DFT results

formula	symmetry	case	functional	remark	transition level above valence band (+2/0) [eV]	transition level below conduction band (+2/0) [eV]	transition level above valence band (0/-2) [eV]	transition level below conduction band (0/-2) [eV]
ScInTe3	Cmc21	Te vacancy, site 4a at 0 0.06 0.75	DFT-HSE06	further charges may be stable	0.21	0.95	1.12	0.04